Calculated properties

crystal; symmetry; system; functional; remark; result; measured
antiperovskite Sc3InC; #221; -; GGA-PBE; doubtful; density of states within about 0.2 eV of the Fermi energy 0.147 states/eV per atom; -
body-centered cubic potassium; -; (110) plane strained biaxially by -2.4%; PBE+D3(BJ); -; "density of states within about 0.2 eV of the Fermi energy 0.721 states/eV per atom; average electron speed at the Fermi level 8.340 10⁵ m/s; direction-averaged Drude plasma frequency 4.320 eV; ρ0λ averaged over transport directions 20.99 10⁻¹⁶ Ω m²; elastic strain energy 1.988 meV atom⁻¹; mean in-plane stress σ∥ (positive = tensile) -0.197 GPa"; unstrained K (Im-3m): plasma energy = 3.94 eV (from optical plasma edge, core polarisation neglected)
B19 WIr; Pmma; -; PW91; -; "density of states within about 0.2 eV of the Fermi energy 0.608 states/eV per atom; average electron speed at the Fermi level 5.901 10⁵ m/s"; -
orthorhombic NbRe; #67; -; r²SCAN; -; "density of states within about 0.2 eV of the Fermi energy 0.756 states/eV per atom; average electron speed at the Fermi level 5.283 10⁵ m/s; direction-averaged Drude plasma frequency 6.705 eV; ρ0λ averaged over transport directions 7.198 10⁻¹⁶ Ω m²"; -